First-principles data

crystal, method, remark, S_vib(300 K) [k_B per atom], zero point energy E_ZP [meV per atom]
"Al–B–Si–Zr–O glass (11.9 at.% Al, 11.5 at.% B, 9.3 at.% Si, 4.5 at.% Zr and 62.8 at.% O)", r²SCAN+rVV10, a learned potential made the glass, 1.74, 103
ZrN glass (atomic ratio Zr:N = 67:33), r²SCAN, a learned potential made the glass; some cells are partly ordered, 3.16, 47.8
"Ti–Bi–O glass (21.4 at.% Ti, 14.3 at.% Bi and 64.3 at.% O)", r²SCAN+rVV10, a learned potential made the glass, 2.62, 64.9
"Si–Li–B–La–O glass (20.6 at.% Si, 9.1 at.% Li, 6.3 at.% B, 3.6 at.% La and 60.5 at.% O)", r²SCAN+rVV10, a learned potential made the glass, 1.85, 98.8
"Hf–Te–O glass (3.3 at.% Hf, 30 at.% Te and 66.7 at.% O)", r²SCAN+rVV10, a learned potential made the glass, 2.89, 61.8
"Si–Mg–Zr–Y–O–N glass (22.9 at.% Si, 10.9 at.% Mg, 3.1 at.% Zr, 1.9 at.% Y, 52 at.% O and 9.2 at.% N)", r²SCAN+rVV10, a learned potential made the glass, 1.77, 93.1
glassy NiWZr (atomic ratio Ni:W:Zr = 67:17:16), r²SCAN, a learned potential made the glass; some cells are partly ordered, 3.97, 32.3
"Sn–W–Ge–O glass (20.8 at.% Sn, 5.7 at.% W, 5 at.% Ge and 68.6 at.% O)", r²SCAN+rVV10, a learned potential made the glass, 2.41, 71.9